DFT results

1. beta-NbPd3 in Pmmn: DFT (r2SCAN) calculated band gap 0.00 eV